DFT results

B2 TiAl
functional: r2SCAN-L
unit cell volume: 31.64 Å³
number of atoms in the cell: 2

zinc-blende AlAs (F-43m)
functional: PBEsol
cell volume V (8 atoms): 183.7 Å³

CsRbHg<sub>2</sub> (P-1, triclinic)
functional: r²SCAN
unit-cell volume: 366.6 Å³
number of formula units Z: 2

Zn<sub>2</sub>TiSe<sub>4</sub> (I-42m, tetragonal)
functional: HSE06+D3
volume of the unit cell (Z = 2): 339.5 Å³

L10 CoPt
functional: r²SCAN
unit cell volume (2 atoms): 26.70 Å³

ZnGa<sub>2</sub>Se<sub>2</sub>Te<sub>2</sub> (P1, triclinic)
functional: PBEsol
unit cell volume (7 atoms): 186.0 Å³
volume per atom: 26.57 Å³

Pb<sub>4</sub>Se<sub>3</sub>S (Pm-3m, cubic)
functional: r2SCAN+rVV10
volume of the conventional unit cell: 226.3 Å³
number of formula units Z: 1

Cu<sub>2</sub>CdGeS<sub>3</sub>Te (Cm, monoclinic)
functional: PBEsol
volume of the unit cell (16 atoms): 340.1 Å³

Hf<sub>2</sub>ZrTiO<sub>8</sub> (P-42m, tetragonal)
functional: PBEsol
cell volume V: 127.1 Å³
number of atoms in the cell: 12

TaMn<sub>2</sub>Ga (Fm-3m, cubic)
functional: MACE-MPA-0 (machine-learned potential)
unit cell volume (16 atoms): 221.5 Å³

GeSi<sub>5</sub> (I-4m2, tetragonal)
functional: PET-MAD-S 1.6 (machine-learned potential)
volume of the conventional unit cell (Z = 2): 246.7 Å³

Li<sub>2</sub>TbTl (Fm-3m, cubic)
functional: r²SCAN
cell volume (16 atoms): 317.4 Å³
volume per atom: 19.84 Å³

LaMoAl<sub>4</sub> (Pmma, orthorhombic)
functional: PET-OMat-S (machine-learned potential)
conventional cell volume (Z = 2): 240.7 Å³

TiBr<sub>2</sub>Cl (P1, triclinic)
functional: r2SCAN+D3(BJ)
cell volume (Z = 2): 211.3 Å³
volume per atom: 26.41 Å³

Cs<sub>3</sub>ClBr<sub>2</sub> (P-3m1, trigonal)
functional: r²SCAN
conventional cell volume (Z = 1): 281.2 Å³
volume per atom: 46.87 Å³

ThCr2Si2-type NpCo<sub>2</sub>Si<sub>2</sub>
functional: LDA
volume of the conventional unit cell: 136.7 Å³
number of formula units Z: 2

HfZrTi<sub>2</sub>Si<sub>8</sub> (Cm, monoclinic)
functional: SevenNet-l3i5 (machine-learned potential)
cell volume: 370.1 Å³
number of formula units Z: 2

Sr3Au6Zn3AlGa2 (F222)
functional: PET-OMAD-S (machine-learned potential)
conventional cell volume (Z = 4): 1258 Å³

Y<sub>2</sub>ThTe<sub>3</sub> (P-6m2, hexagonal)
functional: r2SCAN+rVV10
conventional cell volume (Z = 1): 179.9 Å³

C<sub>20</sub>H<sub>14</sub>ClN (P-1, triclinic)
functional: r2SCAN+rVV10
unit-cell volume (72 atoms): 722.2 Å³

Ti5Mn4Fe (P4/mmm)
functional: r²SCAN
cell volume V: 137.0 Å³
number of atoms in the cell: 10

Ag<sub>5</sub>In (Pmm2, orthorhombic)
functional: PET-OMat-S (machine-learned potential)
unit-cell volume: 226.0 Å³
number of formula units Z: 2

CaRh<sub>2</sub>GaSi (I4mm, tetragonal)
functional: r²SCAN
unit cell volume: 173.7 Å³
number of atoms in the cell: 10
volume per atom: 17.37 Å³

ScZrSi<sub>2</sub>Bi<sub>2</sub> (P4mm, tetragonal)
functional: optB86b-vdW
cell volume V (6 atoms): 130.0 Å³